{"compound": "Pt2ZrO6", "space_group": "P-31m", "method": "r2SCAN", "static dielectric constant": 18.2}
{"compound": "MgSr2Sb2", "space_group": "Cmc2_1", "method": "r²SCAN and r²SCAN+rVV10", "static dielectric constant": 14.2}
{"compound": "Mg3CaCs4F12", "space_group": "R-3m", "method": "r2SCAN", "static dielectric constant": 6.7}
{"compound": "Zr2La2O7", "space_group": "Cmc2_1", "method": "r2SCAN", "static dielectric constant": 38.4, "experiment": "Zr2La2O7 (Fd-3m): static permittivity 25 (ceramic)"}
{"compound": "cubic In2O3", "system": "+3% biaxial strain in the (111) plane, other dimensions held", "method": "PBEsol", "remark": "doubtful", "static dielectric constant": 13.2}
{"compound": "Ca3VN3", "space_group": "Cmcm", "method": "r2SCAN", "static dielectric constant": 17.6}
{"compound": "CaSrBaF6", "space_group": "Imm2", "method": "PBEsol", "static dielectric constant": 8.8}
{"compound": "sulvanite-type Cu3TaS4", "space_group": "P-43m", "method": "r2SCAN", "static dielectric constant": 6.1}